DFT results

arsenopyrite-type RhSb2, substitutional selenium impurity at the antimony site, site 4e at 0.16 0.14 0.83, in the growth that favours it most / r2SCAN with HSE06 band edges / formation energy with Fermi level at valence band top (charge +1) 0.30 eV / formation energy with Fermi level at valence band top (charge 0) 0.41 eV
CsNaTiO3 (Cmcm), substitutional fluorine impurity at the oxygen site, site 8e at 0.29 0 0, in the growth that favours it most / r2SCAN with HSE06 band edges / formation energy with Fermi level at valence band top (charge +1) -3.12 eV / formation energy with Fermi level at valence band top (charge 0) 1.12 eV / formation energy with Fermi level at valence band top (charge -1) 7.09 eV
InSiS3 (C2/m), substitutional bromine impurity at the sulfur site, site 4i at 0.43 0 0.74, in the growth that favours it most / r2SCAN+rVV10 with HSE06 band edges (remark: further charges may be stable) / formation energy with Fermi level at valence band top (charge +1) -0.50 eV / formation energy with Fermi level at valence band top (charge -1) 2.72 eV
AcBi3S6 (P21/m), S vacancy, site 2e at 0.1 0.25 0.93, in the growth that favours it most / r2SCAN+rVV10 with HSE06 band edges (remark: further charges may be stable) / formation energy with Fermi level at valence band top (charge +2) -1.02 eV / formation energy with Fermi level at valence band top (charge +1) 0.20 eV / formation energy with Fermi level at valence band top (charge 0) 1.20 eV
Cu2CdSiS4 (Pmn21), vacancy on the copper sublattice, in the growth that favours it most / r2SCAN with HSE06 band edges / formation energy with Fermi level at valence band top (charge 0) 0.92 eV / formation energy with Fermi level at valence band top (charge -1) 1.05 eV
CsAs2Se3 (Pnma), vacancy on the arsenic sublattice, site 4c at 0.49 0.25 0.78, in the growth that favours it most / r2SCAN+rVV10 with HSE06 band edges / formation energy with Fermi level at valence band top (charge -1) 2.23 eV / formation energy with Fermi level at valence band top (charge -2) 3.58 eV / formation energy with Fermi level at valence band top (charge -3) 4.92 eV
half-Heusler YPdBi, substitutional tellurium impurity at the bismuth site, in the growth that favours it most / r2SCAN with HSE06 band edges / formation energy with Fermi level at valence band top (charge +1) 0.46 eV / formation energy with Fermi level at valence band top (charge 0) 0.75 eV
Dy2OS2 (Pnma), substitutional samarium impurity at the dysprosium site, site 4c at 0.04 0.25 0.21, in the growth that favours it most / r2SCAN with HSE06 band edges / formation energy with Fermi level at valence band top (charge +1) 0.04 eV / formation energy with Fermi level at valence band top (charge 0) 0.14 eV
Sc4C3 (I-43d), interstitial H, in the growth that favours it most / r2SCAN with HSE06 band edges / formation energy with Fermi level at valence band top (charge +1) 1.28 eV / formation energy with Fermi level at valence band top (charge -1) 1.97 eV
Zn2SnO4 (Cmmm), oxygen self-interstitial, in the growth that favours it most / r2SCAN with HSE06 band edges (remark: further charges may be stable) / formation energy with Fermi level at valence band top (charge 0) 2.94 eV / formation energy with Fermi level at valence band top (charge -1) 5.42 eV / formation energy with Fermi level at valence band top (charge -2) 7.46 eV
Mg2Cd3Se5 (I-4m2), selenium antisite on the cadmium site, site 2a at 0 0 0, in the growth that favours it most / r2SCAN+rVV10 with HSE06 band edges (remark: further charges may be stable) / formation energy with Fermi level at valence band top (charge +2) 0.80 eV / formation energy with Fermi level at valence band top (charge +1) 1.06 eV / formation energy with Fermi level at valence band top (charge 0) 1.70 eV / formation energy with Fermi level at valence band top (charge -1) 3.58 eV / formation energy with Fermi level at valence band top (charge -2) 5.42 eV
KNaTe (Pnma), Mg on Na's site, in the growth that favours it most / r2SCAN+rVV10 with HSE06 band edges (remark: further charges may be stable) / formation energy with Fermi level at valence band top (charge +1) -1.67 eV / formation energy with Fermi level at valence band top (charge -1) 4.57 eV
ZnTiF6 (R-3), Li on Zn's site, in the growth that favours it most / r2SCAN with HSE06 band edges (remark: further charges may be stable) / formation energy with Fermi level at valence band top (charge +1) 1.51 eV / formation energy with Fermi level at valence band top (charge 0) 1.22 eV / formation energy with Fermi level at valence band top (charge -1) 3.00 eV
Mg2ZnN2 (I4/mmm), magnesium antisite on the zinc site, in equilibrium with the phases into which the crystal would decompose / r2SCAN with HSE06 band edges (remark: further charges may be stable) / formation energy with Fermi level at valence band top (charge 0) 1.39 eV
Ag2ZnSnS4 (I-42m), vacancy on the zinc sublattice, in the growth that favours it most / r2SCAN with HSE06 band edges (remark: further charges may be stable) / formation energy with Fermi level at valence band top (charge +2) 2.32 eV / formation energy with Fermi level at valence band top (charge -1) 1.86 eV / formation energy with Fermi level at valence band top (charge -2) 2.78 eV
B20 RuGe (P213), interstitial H, in the growth that favours it most / r2SCAN with HSE06 band edges (remark: further charges may be stable) / formation energy with Fermi level at valence band top (charge +1) 0.93 eV
BeAs2 (C2/c), substitutional sulfur impurity at the arsenic site, site 8f at 0.17 0.06 0.93, in the growth that favours it most / r2SCAN with HSE06 band edges / formation energy with Fermi level at valence band top (charge +1) 1.51 eV / formation energy with Fermi level at valence band top (charge 0) 1.92 eV / formation energy with Fermi level at valence band top (charge -1) 3.01 eV
Ba2ZnSi2O7 (C2/c), Al on Zn's site, in the growth that favours it most / r2SCAN with HSE06 band edges (remark: further charges may be stable) / formation energy with Fermi level at valence band top (charge +1) -3.70 eV / formation energy with Fermi level at valence band top (charge -1) 7.58 eV
In3GaO6 (Ia-3), substitutional magnesium impurity at the indium site, in the growth that favours it most / r2SCAN with HSE06 band edges (remark: further charges may be stable) / formation energy with Fermi level at valence band top (charge +1) 1.02 eV / formation energy with Fermi level at valence band top (charge -1) 3.02 eV
Bi(HSeO3)(SeO3) (Cc), substitutional chlorine impurity at the oxygen site, site 4a at 0.24 0.23 0.13, in the growth that favours it most / r2SCAN+rVV10 with HSE06 band edges / formation energy with Fermi level at valence band top (charge +1) -0.69 eV / formation energy with Fermi level at valence band top (charge 0) 1.64 eV / formation energy with Fermi level at valence band top (charge -1) 4.14 eV
RbI3 (Pnma), substitutional oxygen impurity at the iodine site, site 4c at 0.34 0.25 0.35, in equilibrium with the phases into which the crystal would decompose / r2SCAN+rVV10 with HSE06 band edges / formation energy with Fermi level at valence band top (charge +1) 1.16 eV / formation energy with Fermi level at valence band top (charge 0) 2.16 eV / formation energy with Fermi level at valence band top (charge -1) 3.26 eV
PtS2 (R-3m), substitutional phosphorus impurity at the sulfur site, in the growth that favours it most / r2SCAN+rVV10 with HSE06 band edges / formation energy with Fermi level at valence band top (charge 0) 1.45 eV / formation energy with Fermi level at valence band top (charge -1) 2.41 eV
chalcopyrite Ga2AsP (I-42d), vacancy on the gallium sublattice, in the growth that favours it most / r2SCAN with HSE06 band edges (remark: further charges may be stable) / formation energy with Fermi level at valence band top (charge +1) 2.70 eV / formation energy with Fermi level at valence band top (charge 0) 3.54 eV / formation energy with Fermi level at valence band top (charge -1) 3.85 eV / formation energy with Fermi level at valence band top (charge -2) 4.58 eV / formation energy with Fermi level at valence band top (charge -3) 5.51 eV
ScVO4 (Cmcm), V vacancy, in the growth that favours it most / r2SCAN with HSE06 band edges (remark: further charges may be stable) / formation energy with Fermi level at valence band top (charge +2) 2.43 eV / formation energy with Fermi level at valence band top (charge +1) 4.16 eV / formation energy with Fermi level at valence band top (charge 0) 5.95 eV / formation energy with Fermi level at valence band top (charge -1) 8.51 eV / formation energy with Fermi level at valence band top (charge -2) 11.32 eV
NH4ScAs2O7 (P21/c), substitutional magnesium impurity at the scandium site, in equilibrium with the phases into which the crystal would decompose / r2SCAN with HSE06 band edges (remark: further charges may be stable; The perfect crystal gains by a distortion that a defect or a carrier set off in another calculation, so it is probably unstable at 0 K, and these numbers are for the undistorted form) / formation energy with Fermi level at valence band top (charge +1) 2.58 eV / formation energy with Fermi level at valence band top (charge 0) 2.39 eV / formation energy with Fermi level at valence band top (charge -1) 4.11 eV
Li3Zn2SbO6 (C2/m), vacancy on the zinc sublattice, in the growth that favours it most / r2SCAN with HSE06 band edges (remark: further charges may be stable) / formation energy with Fermi level at valence band top (charge +2) 2.57 eV / formation energy with Fermi level at valence band top (charge +1) 3.33 eV / formation energy with Fermi level at valence band top (charge 0) 4.19 eV / formation energy with Fermi level at valence band top (charge -1) 4.38 eV / formation energy with Fermi level at valence band top (charge -2) 5.66 eV
Mg2TaN3 (C2/m), substitutional thulium impurity at the magnesium site, site 4g at 0 0.34 0, in the growth that favours it most / r2SCAN with HSE06 band edges (remark: further charges may be stable) / formation energy with Fermi level at valence band top (charge +1) -1.46 eV
Mg2PN3 (Cmc21), C on N's site, site 4a at 0 0.39 0.12, in the growth that favours it most / r2SCAN with HSE06 band edges / formation energy with Fermi level at valence band top (charge +1) 1.92 eV / formation energy with Fermi level at valence band top (charge 0) 2.13 eV / formation energy with Fermi level at valence band top (charge -1) 3.83 eV
rock-salt ScN (Fm-3m), substitutional holmium impurity at the scandium site, in the growth that favours it most / r2SCAN with HSE06 band edges / formation energy with Fermi level at valence band top (charge 0) 0.53 eV
In3PO4 (P63), substitutional chlorine impurity at the oxygen site, site 6c at 0.13 0.55 0.62, in the growth that favours it most / r2SCAN with HSE06 band edges / formation energy with Fermi level at valence band top (charge +1) 1.59 eV / formation energy with Fermi level at valence band top (charge -1) 2.52 eV
LiNbO2 (P63/mmc), substitutional fluorine impurity at the oxygen site, in the growth that favours it most / r2SCAN with HSE06 band edges (remark: further charges may be stable) / formation energy with Fermi level at valence band top (charge 0) 2.28 eV / formation energy with Fermi level at valence band top (charge -1) 3.79 eV
zircon-type CaCrO4, substitutional nitrogen impurity at the oxygen site, in the growth that favours it most / r2SCAN with HSE06 band edges / formation energy with Fermi level at valence band top (charge +2) 1.54 eV / formation energy with Fermi level at valence band top (charge 0) 4.01 eV / formation energy with Fermi level at valence band top (charge -1) 6.58 eV